Computed values

LaPuH₅ (space group Cc, no. 9) by DFT-r2SCAN => E_hull 7 meV per atom, cohesive energy (E_coh) 3.35 eV/atom, volumetric mass density 7.81 g/cc, formation energy E_f calculated with spin–orbit coupling (SOC) -0.644 eV/atom
BiGaIr2S6 (space group P21/m), Bi on Ir's site, site 2e at 0.46 0.25 0.35, in the growth that favours it most by r2SCAN with HSE06 band edges (remark: further charges may be stable) => defect formation energy at the valence band maximum (q = +2) 0.43 eV, defect formation energy at the valence band maximum (q = +1) 0.80 eV, defect formation energy at the valence band maximum (q = 0) 1.44 eV
C12H8Ca2O6 (space group P21/c), (011) surface, ending in O (out of HO) over H, H (out of HO) and O by r2SCAN+rVV10 => displacement of surface oxygen atoms away from the middle of the slab -0.80 angstrom
SrBiS₂Cl (space group C2/m, no. 12) by optB88-vdW (remark: doubtful: it includes the strain energy of another functional's geometry) => enthalpy of formation -1.5 eV/atom
BaAg₂SnS₄(010) surface (space group I222, no. 23), terminated by 2 S over BaAg₂Sn, from the bulk band edges by DFT-r2SCAN => surface ionization potential (IP) 5.2 eV
NbW₂Mo (space group F-43m, no. 216) by DFT (LDA) => min. optical phonon freq. at Γ (imag. as negative) 180.6 cm-1
In0.125Al0.625Ga0.25As0.0625P0.4375Sb0.5/In0.5Al0.5As on InP(001) by HSE06 with spin–orbit coupling => valence band offset Ev(In₀.₁₂₅Al₀.₆₂₅Ga₀.₂₅As₀.₀₆₂₅P₀.₄₃₇₅Sb₀.₅) − Ev(In₀.₅Al₀.₅As) 0.259 eV, calculated Eg(In₀.₁₂₅Al₀.₆₂₅Ga₀.₂₅As₀.₀₆₂₅P₀.₄₃₇₅Sb₀.₅) 1.450 eV, calculated Eg(In₀.₅Al₀.₅As) 1.429 eV
Fr₂Se₃ (space group Cmc2₁, no. 36) by r2SCAN with spin–orbit coupling => valence-band spin splitting 29 meV, conduction-band spin splitting 11 meV, conduction-band spin-splitting coefficient α 0.11 eV Å
KNbSe2 (space group P63/mmc), temperature: 300 by DFT-HSE06 => c-axis lattice thermal conductivity at 300 K from the Boltzmann transport equation with HSE06 3.86 W m-1 K-1
Mg₂VWO₆ (space group P1, no. 1) by r2SCAN+U => elastic constant C44 107 GPa, elastic constant C55 97.8 GPa, elastic constant C66 102 GPa, elastic constant C14 -3.3 GPa, elastic constant C15 3.4 GPa, elastic constant C16 8.3 GPa
RhGa₂Al (space group Cmcm, no. 63) by DFT-r2SCAN => imaginary dielectric function ε2 (interband only) at 3 eV 20, imaginary dielectric function ε2 (interband only) at 5 eV 12
Na₂Pb(BO₃)₂ (space group R-3, no. 148) by DFT-r2SCAN => zz component of the B electric-field-gradient tensor in its principal axis system 2.75 ×10²¹ V/m², electric field gradient asymmetry η at the boron nucleus 0.00, absolute value of the nuclear quadrupole coupling constant of boron 2.70 MHz, frequency of the uppermost B NQR line 1.35 MHz, zz component of the O electric-field-gradient tensor in its principal axis system -8.23 ×10²¹ V/m², electric field gradient asymmetry η at the oxygen nucleus 0.98
MgTaIr₂ (space group Fm-3m, no. 225) by DFT-r2SCAN => enthalpy of formation -0.6 eV/atom
CuMg₂(PO₄)₂ (space group P-1, no. 2) by r2SCAN+U => atomic volume 11 Å³ per atom
MgGe₃O₆ (space group P312, no. 149), temperature: 300 by Boltzmann equation in r2SCAN => avg. lattice thermal conductivity (LTC) at 300 K with the r2SCAN meta-GGA 31.1 W m-1 K-1, lowest directional κL at 300 K (r2SCAN, phonon BTE) 22.61 W m-1 K-1, highest-to-lowest directional ratio of lattice thermal conductivity κl at 300 K obtained by solving the BTE with r2SCAN force constants 1.56, r2SCAN Boltzmann-equation mean phonon linewidth relative to frequency at 300 K 0.81 %, off-diagonal fraction κOD/κL at 300 K (BTE, r2SCAN) 0.55 %
FePS (space group Pmn2₁, no. 31), at 300 K by DFT-r2SCAN (remark: metallic, and in good metals electrons carry most of the heat; the lattice part leaves out scattering by electrons, so may be too high) => lattice thermal conductivity along the a axis 40 W m-1 K-1, lattice thermal conductivity along the b axis 48 W m-1 K-1, κL,c 44 W m-1 K-1